Simulation summary

1. tetragonal Rh2VGa (space group P4/mmm): r2SCAN log-log slope of magnetic moment versus volume 3.74, hydrostatic bulk modulus 219 GPa